When monoclinic Sn₂AsSe₄ (Cc) is calculated with r2SCAN+rVV10, the N(EF) with SOC is 0.12 per eV per atom.
We ran r²SCAN on hexagonal Sn₃Pt₂RuLa₃ (P6̄2m) and found that its N(EF) with SOC is 0.59 per eV per atom.
When monoclinic Ta₃Sc₂C₄ (C2/m) is calculated with r²SCAN, the N(EF) with SOC is 0.31 per eV per atom and the cohesive energy with SOC is 7.57 eV atom⁻¹.
We ran r²SCAN on tetragonal GaNi₁₄Sb (P4/mmm) and found that its N(EF) with SOC is 1.13 per eV per atom.
We ran r²SCAN on tetragonal Zn₄Au₃AgLa₂ (P4̄m2) and found that its N(EF) with SOC is 0.62 per eV per atom.
When Ni7Ir3 (C2/m) is calculated with r²SCAN, the N(EF) with SOC is 1.25 per eV per atom and the cohesive energy with SOC is 5.08 eV atom⁻¹.
We ran r²SCAN on CaNi4SbAs2 (P4/mmm) and found that its N(EF) with SOC is 0.62 per eV per atom.
We ran r²SCAN on orthorhombic Ni₅Sc₁₂Sb (Immm) and found that its N(EF) with SOC is 0.79 per eV per atom.
When tetragonal SnGaAu₂Ca (P4/nmm) is calculated with r²SCAN, the N(EF) with SOC is 0.38 per eV per atom.
When rhombohedral SnIn₆ (R3̄) is calculated with r²SCAN, the N(EF) with SOC is 0.43 per eV per atom.
We ran r²SCAN on orthorhombic Co₅Ta (Cmmm) and found that its N(EF) with SOC is 0.59 per eV per atom and its cohesive energy with SOC is 5.12 eV atom⁻¹.
We ran r²SCAN on orthorhombic Al₅Au₅Sr₂ (Amm2) and found that its N(EF) with SOC is 0.30 per eV per atom.
When tau-boride Ni₂₀Hf₃B₆ is calculated with r²SCAN, the N(EF) with SOC is 0.64 per eV per atom and the cohesive energy with SOC is 5.50 eV atom⁻¹.
When orthorhombic Zn₂AuLa (Cmcm) is calculated with r²SCAN, the N(EF) with SOC is 0.53 per eV per atom.
When orthorhombic IrZr₂ (Pnma) is calculated with r²SCAN, the N(EF) with SOC is 0.72 per eV per atom and the cohesive energy with SOC is 6.62 eV atom⁻¹.
When hexagonal AlAu₂Y (P6₃/mmc) is calculated with r²SCAN, the N(EF) with SOC is 0.46 per eV per atom.
We ran r²SCAN on La4Rh3Au (Pmm2) and found that its N(EF) with SOC is 0.57 per eV per atom.
We ran r²SCAN on orthorhombic Re₄ThSi₂ (Pnnm) and found that its N(EF) with SOC is 0.38 per eV per atom.
We ran r²SCAN on orthorhombic AuSr₂Ge₃ (Fmmm) and found that its N(EF) with SOC is 0.14 per eV per atom.
When Zr5NiPb3 (P63/mcm) is calculated with r²SCAN, the N(EF) with SOC is 0.84 per eV per atom.
When rhombohedral Ag₄GeSb₃Te₈ (R3̄m) is calculated with r2SCAN+rVV10, the N(EF) with SOC is 0.27 per eV per atom.
When Zr6CrSn2 (P-62m) is calculated with r²SCAN, the N(EF) with SOC is 0.70 per eV per atom.
When tetragonal Ba₂SbO₄ (I4/mmm) is calculated with r²SCAN, the N(EF) with SOC is 0.09 per eV per atom.
We ran r²SCAN on orthorhombic Sn₃Ga₃Sc₂ (Pmmm) and found that its N(EF) with SOC is 0.42 per eV per atom.
We ran r²SCAN on tetragonal Pt₂Rh₅Ru (I4/mmm) and found that its N(EF) with SOC is 1.10 per eV per atom and its cohesive energy with SOC is 5.36 eV atom⁻¹.
We ran r2SCAN+rVV10 on monoclinic TaFeTe₄ (C2/m) and found that its N(EF) with SOC is 0.27 per eV per atom.
When Sr3Ce2ThBi6 (C2/m) is calculated with r2SCAN+rVV10, the N(EF) with SOC is 0.38 per eV per atom.
When HfZrB4 (P6/mmm) is calculated with r²SCAN, the N(EF) with SOC is 0.09 per eV per atom and the cohesive energy with SOC is 7.13 eV atom⁻¹.
We ran r²SCAN on tetragonal Sn₄IrNi₃Sc₂ (P4̄m2) and found that its N(EF) with SOC is 0.51 per eV per atom.
We ran r²SCAN on tetragonal SnPdPt₂ (I4̄m2) and found that its N(EF) with SOC is 0.40 per eV per atom.
We ran r²SCAN on hexagonal Al₃Th (P6₃/mmc) and found that its N(EF) with SOC is 0.55 per eV per atom.
Measurements on TaS2 (phase not stated) find a cohesive energy of 5.87 eV per atom. When hexagonal TaS₂ (P6₃/mmc) is calculated with r2SCAN+rVV10, the N(EF) with SOC is 0.63 per eV per atom and the cohesive energy with SOC is 5.85 eV atom⁻¹.